Computed values

monoclinic Ti₅Zn₂Ga₅ (No. 12) by r²SCAN => plasma frequency 2.18 eV, rms Fermi velocity 2.48 ×10⁵ m/s, resistivity times mean free path 28.2 ×10⁻¹⁶ Ω m², lowest plasma frequency 1.66 eV, highest plasma frequency 2.81 eV, resistivity times mean free path along best axis 18.9 ×10⁻¹⁶ Ω m²
La2Ir4Ga3Sn (P-4m2) by r²SCAN => plasma frequency 3.73 eV, rms Fermi velocity 4.54 ×10⁵ m/s, resistivity times mean free path 17.5 ×10⁻¹⁶ Ω m², lowest plasma frequency 2.87 eV, highest plasma frequency 4.10 eV, resistivity times mean free path along best axis 14.5 ×10⁻¹⁶ Ω m²
Pd6CuAl (P4/mmm) by r²SCAN => plasma frequency 5.80 eV, rms Fermi velocity 4.47 ×10⁵ m/s, resistivity times mean free path 7.87 ×10⁻¹⁶ Ω m², lowest plasma frequency 5.78 eV, highest plasma frequency 5.81 eV, resistivity times mean free path along best axis 7.83 ×10⁻¹⁶ Ω m²
orthorhombic Sr₄CuGa₃ (No. 25) by r²SCAN => plasma frequency 2.76 eV, rms Fermi velocity 3.42 ×10⁵ m/s, resistivity times mean free path 23.8 ×10⁻¹⁶ Ω m², lowest plasma frequency 1.60 eV, highest plasma frequency 3.40 eV, resistivity times mean free path along best axis 16.5 ×10⁻¹⁶ Ω m²
orthorhombic Sr₃Ag₉Zn₂ (No. 71) by r²SCAN => plasma frequency 4.29 eV, rms Fermi velocity 6.65 ×10⁵ m/s, resistivity times mean free path 19.0 ×10⁻¹⁶ Ω m², lowest plasma frequency 3.76 eV, highest plasma frequency 5.12 eV, resistivity times mean free path along best axis 14.3 ×10⁻¹⁶ Ω m²
cubic CaLaCuAg (No. 216) by r²SCAN => plasma frequency 4.40 eV, rms Fermi velocity 4.94 ×10⁵ m/s, resistivity times mean free path 13.2 ×10⁻¹⁶ Ω m²
TaNb5 (Cmmm) by r²SCAN => plasma frequency 8.12 eV, rms Fermi velocity 5.77 ×10⁵ m/s, resistivity times mean free path 4.59 ×10⁻¹⁶ Ω m², lowest plasma frequency 7.65 eV, highest plasma frequency 8.40 eV, resistivity times mean free path along best axis 4.28 ×10⁻¹⁶ Ω m²
Ba2AuZn3Sn4 (P-4m2) by r²SCAN => plasma frequency 3.91 eV, rms Fermi velocity 7.28 ×10⁵ m/s, resistivity times mean free path 24.7 ×10⁻¹⁶ Ω m², lowest plasma frequency 3.14 eV, highest plasma frequency 4.24 eV, resistivity times mean free path along best axis 21.1 ×10⁻¹⁶ Ω m²
tetragonal In₄SnBi₄ (No. 87) by r²SCAN+rVV10 => plasma frequency 6.15 eV, rms Fermi velocity 8.42 ×10⁵ m/s, resistivity times mean free path 11.7 ×10⁻¹⁶ Ω m², lowest plasma frequency 6.04 eV, highest plasma frequency 6.35 eV, resistivity times mean free path along best axis 11.5 ×10⁻¹⁶ Ω m²
trigonal Y₃BiP₂ (No. 164) by r²SCAN+rVV10 => plasma frequency 2.79 eV, rms Fermi velocity 5.42 ×10⁵ m/s, resistivity times mean free path 35.8 ×10⁻¹⁶ Ω m², lowest plasma frequency 1.69 eV, highest plasma frequency 3.21 eV, resistivity times mean free path along best axis 27.6 ×10⁻¹⁶ Ω m²
Sr2Ni4InSb3 (P-4m2) by r²SCAN => plasma frequency 4.25 eV, rms Fermi velocity 4.93 ×10⁵ m/s, resistivity times mean free path 14.1 ×10⁻¹⁶ Ω m², lowest plasma frequency 3.57 eV, highest plasma frequency 4.55 eV, resistivity times mean free path along best axis 12.2 ×10⁻¹⁶ Ω m²
monoclinic Cs₃Pb₂CeSe₆ (No. 12) by r²SCAN+rVV10 => plasma frequency 1.42 eV, rms Fermi velocity 2.12 ×10⁵ m/s, resistivity times mean free path 54.3 ×10⁻¹⁶ Ω m², lowest plasma frequency 0.42 eV, highest plasma frequency 1.75 eV, resistivity times mean free path along best axis 36.3 ×10⁻¹⁶ Ω m²